According to r2SCAN with independent particles and HSE06's gap, at long wavelengths, monoclinic Br₂ClNaO₂ [C2] (gap: HSE06, wavelength: 589, thickness: 500) has a long-wave refractive index by independent particles of 1.85 and a long-wave birefringence by independent particles of 0.853.

At the r2SCAN with independent particles and HSE06's gap, at long wavelengths level, monoclinic HLuMoO₅ [P2₁/c] (gap: HSE06, wavelength: 589, thickness: 500) shows a long-wave refractive index by independent particles of 2.04 and a long-wave birefringence by independent particles of 0.061.